Simulation summary

Task: estimate the PET-MAD, on structures that it relaxed and DFT didn't result for the (10-10) surface of Ti5TaW3 (P31m) (remark: on (10−10), next to Ti).
Answer: activation energy for dissociative chemisorption of CH4(g) (ML potential energies and geometries) 0.17 eV, MLIP transition-state energy for CH4 dissociation on MLIP-relaxed structures 0.17 eV and dissociative adsorption energy of CH4 with fragments on neighboring sites, relaxed and evaluated with a machine-learned potential -1.48 eV